Calculated properties

| Crystal | Space group | Method | Remark | Result |
|---|---|---|---|---|
| 2L-HfSiTe | - | r2SCAN+rVV10 | this method failed a lab check: work of separation | work of separation 0.438 J/m² |
| Ca4ZnGa3 | Pmm2 | r2SCAN | - | states at the Fermi level per eV per atom of its element (Ca 3d) 0.42; states at the Fermi level per eV per atom of its element (Zn 3d) 0.008; states at the Fermi level per eV per atom of its element (Ga 4s) 0.023; states at the Fermi level per eV per atom of its element (Ga 4p) 0.56 |
| NaAcI₄ | C2/m, no. 12 | r2SCAN + spin-orbit coupling | - | r2SCAN gap with the coupling 2.77 eV |
| Mg₂Hg₂S₃Se | Cmm2, no. 35 | GAM | - | transverse speed of sound in a polycrystal 1.922 km/s; elastic Debye temperature 215.1 K |